Calculations on HfBi (space group Pmmn) with r²SCAN+rVV10 yield a principal component of the electric field gradient at the hafnium site of 15.7 ×10²¹ V/m², a hafnium electric field gradient (EFG) asymmetry parameter of 0.96, a size of the Hf NMR quadrupolar coupling C_Q of 1275 MHz, a highest nuclear quadrupole resonance frequency of hafnium of 246 MHz, a principal component of the electric field gradient at the bismuth site of -39.9 ×10²¹ V/m² and a bismuth electric field gradient (EFG) asymmetry parameter of 0.83.